DFT results

[r²SCAN] AsFMg₂O₄ (Cc, #9): spontaneous polarisation = 11.1 μC cm⁻², upper bound on the polarization switching barrier = 9.3 meV/atom, upper bound on the polar well depth = 9.3 meV/atom, intrinsic coercive field Ec (upper bound) = 18.0 MV/cm, excess energy of the non-polar reference phase over the polar crystal = 9.3 meV/atom
[r²SCAN] Ag₃S₄V (Pmn2₁, #31): spontaneous polarisation = 65.6 μC cm⁻², upper bound on the polarization switching barrier = 173 meV/atom, upper bound on the polar well depth = 173 meV/atom, intrinsic coercive field Ec (upper bound) = 58.3 MV/cm, excess energy of the non-polar reference phase over the polar crystal = 173 meV/atom
[r2SCAN+rVV10] beta-K2SO4-type rubidium tetrabromozincate: spontaneous polarisation = 0.0 μC cm⁻²
[r2SCAN+U] F₅InTi (Immm, #71): spontaneous polarisation = 0.0 μC cm⁻²